Calculated properties

Al2AsIn2N3 [Pmm2]; DFT-r2SCAN; volume of the conventional unit cell: 122.7 Å³; number of formula units Z: 1
Ag4Al2Mg [R-3m]; DFT-r2SCAN; volume of the conventional unit cell (hexagonal axes): 370.9 Å³; number of formula units Z: 3